Calculated properties

Within DFT (r2SCAN), TiTaSi2Sb2 (P4mm) is found to have a reflectance at 450 nm of 53 %, a reflectance at 550 nm of 52 %, a reflectance at 633 nm of 48 % and a reflectance at 650 nm of 48 %.
Within DFT (r2SCAN), hexagonal Ga4MgLa (#191) is found to have a reflectance at 450 nm of 59 %, a reflectance at 550 nm of 63 %, a reflectance at 633 nm of 68 % and a reflectance at 650 nm of 68 %.
Within DFT (r2SCAN), tetragonal Co2TaY (#123) is found to have a reflectance at 450 nm of 49 %, a reflectance at 550 nm of 52 %, a reflectance at 633 nm of 51 % and a reflectance at 650 nm of 52 %.
Ba2TbReO6 (Fm-3m) was studied in DFT (r2SCAN), where its reflectance at 450 nm equals 14 %, its reflectance at 550 nm equals 10 %, its reflectance at 633 nm equals 6 % and its reflectance at 650 nm equals 5 %.